Computed values

Calculations on glassy W0.59Mo0.31B0.1 with r2SCAN (remark: a learned potential made the glass; some cells are partly ordered) yield a vibrational entropy S_vib at room temperature of 4.02 k_B per atom and a zero-point energy (ZPE) of 35.1 meV per atom.
Calculations on indium zinc tin oxide glass (Zn/(In+Zn+Sn) = 0.22, Sn/(In+Zn+Sn) = 0.14) with r²SCAN+rVV10 (remark: a learned potential made the glass) yield a vibrational entropy S_vib at room temperature of 2.68 k_B per atom and a zero-point energy (ZPE) of 60.6 meV per atom.
Calculations on amorphous Si77Sr14Mg9 oxide with r²SCAN+rVV10 (remark: a learned potential made the glass) yield a vibrational entropy S_vib at room temperature of 1.91 k_B per atom and a zero-point energy (ZPE) of 96.6 meV per atom.
With r²SCAN+rVV10, we obtain for amorphous Zr57Mg29La14 oxide (remark: a learned potential made the glass) a vibrational entropy S_vib at room temperature of 2.31 k_B per atom and a zero-point energy (ZPE) of 66.3 meV per atom.
Calculations on glassy Fe0.78Si0.13B0.09 with r2SCAN (remark: a learned potential made the glass) yield a vibrational entropy S_vib at room temperature of 3.16 k_B per atom and a zero-point energy (ZPE) of 44.7 meV per atom.
With r²SCAN+rVV10, we obtain for Ta0.55Al0.18Nb0.16Hf0.11O2.26 glass (remark: a learned potential made the glass) a vibrational entropy S_vib at room temperature of 2.31 k_B per atom and a zero-point energy (ZPE) of 74.6 meV per atom.
Calculations on Bi0.66Nb0.34O1.84 glass with r²SCAN+rVV10 (remark: a learned potential made the glass) yield a vibrational entropy S_vib at room temperature of 3.12 k_B per atom and a zero-point energy (ZPE) of 57.4 meV per atom.
With r²SCAN+rVV10, we obtain for SiNH glass (atomic ratio Si:N:H = 46:33:21, 2.543 g/cc) (remark: a learned potential made the glass) a vibrational entropy S_vib at room temperature of 1.32 k_B per atom and a zero-point energy (ZPE) of 125 meV per atom.
Calculations on amorphous Mo44B40Ti10W6 with r2SCAN (remark: a learned potential made the glass) yield a vibrational entropy S_vib at room temperature of 2.61 k_B per atom and a zero-point energy (ZPE) of 61.3 meV per atom.
Calculations on Te0.39Ge0.37Sb0.14Se0.1 glass with r²SCAN+rVV10 (remark: a learned potential made the glass) yield a vibrational entropy S_vib at room temperature of 5.46 k_B per atom and a zero-point energy (ZPE) of 21.2 meV per atom.
Calculations on Te0.48Ge0.35As0.17 glass with r²SCAN+rVV10 (remark: a learned potential made the glass) yield a vibrational entropy S_vib at room temperature of 5.33 k_B per atom and a zero-point energy (ZPE) of 22.5 meV per atom.
With r²SCAN+rVV10, we obtain for non-crystalline In0.45Ga0.28Ge0.27O1.635 (remark: a learned potential made the glass) a vibrational entropy S_vib at room temperature of 2.44 k_B per atom and a zero-point energy (ZPE) of 69.1 meV per atom.
Calculations on amorphous Hf52Sc24Si17Al7 oxynitride with 50% N with r²SCAN+rVV10 (remark: a learned potential made the glass) yield a vibrational entropy S_vib at room temperature of 2.18 k_B per atom and a zero-point energy (ZPE) of 76.5 meV per atom.
With r²SCAN+rVV10, we obtain for Sb0.46Se0.41Ge0.13 glass (remark: a learned potential made the glass) a vibrational entropy S_vib at room temperature of 5.34 k_B per atom and a zero-point energy (ZPE) of 22.3 meV per atom.
Calculations on S0.5Si0.33Ge0.17 glass with r²SCAN+rVV10 (remark: a learned potential made the glass) yield a vibrational entropy S_vib at room temperature of 3.24 k_B per atom and a zero-point energy (ZPE) of 50.5 meV per atom.
Calculations on Se0.67Sb0.23Ge0.1 glass with r²SCAN+rVV10 (remark: a learned potential made the glass) yield a vibrational entropy S_vib at room temperature of 5.22 k_B per atom and a zero-point energy (ZPE) of 24.2 meV per atom.
With r²SCAN+rVV10, we obtain for Si0.58Al0.3Zr0.12O1.85 glass (remark: a learned potential made the glass) a vibrational entropy S_vib at room temperature of 1.78 k_B per atom and a zero-point energy (ZPE) of 96.3 meV per atom.
Calculations on melt-quenched amorphous C-Si-H (35 at.% Si and 23 at.% H, balance C, ρ = 2.383 g/cm³) with r²SCAN+rVV10 (remark: a learned potential made the glass) yield a vibrational entropy S_vib at room temperature of 1.050 k_B per atom and a zero-point energy (ZPE) of 145 meV per atom.
Calculations on glassy Fe0.76B0.16Y0.08 with r2SCAN (remark: a learned potential made the glass) yield a vibrational entropy S_vib at room temperature of 3.27 k_B per atom and a zero-point energy (ZPE) of 44.6 meV per atom.
With r²SCAN+rVV10, we obtain for Ta0.67Ti0.13Ge0.12Hf0.08O2.33 glass (remark: a learned potential made the glass) a vibrational entropy S_vib at room temperature of 2.37 k_B per atom and a zero-point energy (ZPE) of 73.0 meV per atom.
With r²SCAN+rVV10, we obtain for Ta0.64Hf0.36O2.32 glass (remark: a learned potential made the glass) a vibrational entropy S_vib at room temperature of 2.49 k_B per atom and a zero-point energy (ZPE) of 70.5 meV per atom.
With r²SCAN+rVV10, we obtain for amorphous Ti55Ta45 oxide (remark: a learned potential made the glass) a vibrational entropy S_vib at room temperature of 2.24 k_B per atom and a zero-point energy (ZPE) of 73.5 meV per atom.
Calculations on In0.62Zn0.25Si0.13O1.44 glass with r²SCAN+rVV10 (remark: a learned potential made the glass) yield a vibrational entropy S_vib at room temperature of 2.60 k_B per atom and a zero-point energy (ZPE) of 65.9 meV per atom.
Calculations on Zr0.66Sc0.22Al0.06Nb0.06O1.89 glass with r²SCAN+rVV10 (remark: a learned potential made the glass) yield a vibrational entropy S_vib at room temperature of 2.16 k_B per atom and a zero-point energy (ZPE) of 69.9 meV per atom.